Computed values

compound; symmetry; functional; result
GaInTe2; P-3m1; r2SCAN; "volume of the unit cell 277.1 Å³; number of formula units Z 2; volume per atom 34.64 Å³"
ordered Mg0.5Zn0.5Te; R3m; LDA; conventional cell volume (hexagonal axes, 12 atoms) 356.5 Å³
ordered Ga0.25Sc0.25In0.5N; I-4m2; r2SCAN; "unit-cell volume 186.5 Å³; number of atoms in the cell 16"
Pd3SeTe3; Cm; PBEsol; "volume of the unit cell 304.7 Å³; number of formula units Z 2"
Sc2SiGeSe6; R3; PET-OMAD-S+D3(BJ) (machine-learned potential); "cell volume V (hexagonal axes) 667.6 Å³; number of formula units Z 3"
Cs2LaNp3O12; C2/m; r2SCAN+U; "volume of the conventional unit cell 699.5 Å³; number of formula units Z 2"
Co2Ni3Pd; P3m1; PET-OMat-S (machine-learned potential); "volume of the conventional unit cell 70.20 Å³; number of formula units Z 1"
AlN4Sc2Y; P1; MACE-MPA-0 (machine-learned potential); "unit-cell volume 191.9 Å³; number of formula units Z 2"
Y4Pb5Ge; C2/m; r2SCAN; "unit cell volume 566.2 Å³; number of atoms in the cell 20"
B4Co2FeNi; Pm; PBE; "volume of the unit cell 62.64 Å³; number of formula units Z 1; volume per atom 7.830 Å³"
Al2Cu2PtRhTi2; P-4m2; r2SCAN+SOC; unit-cell volume (Z = 1) 112.3 Å³
BaO6VW; C2; r2SCAN+U; "unit cell volume 265.0 Å³; number of atoms in the cell 18; volume per atom 14.72 Å³"
zinc-blende CdO; -; HSE06; "unit cell volume 132.3 Å³; number of atoms in the cell 8; volume per atom 16.54 Å³"
HgMnSe2; P3m1; PBEsol; "unit cell volume 106.2 Å³; number of atoms in the cell 4"
AgAsO4Sr; P21; HSE06; unit cell volume (Z = 4) 417.2 Å³
S10SnTi4; C2/m; r2SCAN+D3(BJ); cell volume V (30 atoms) 600.2 Å³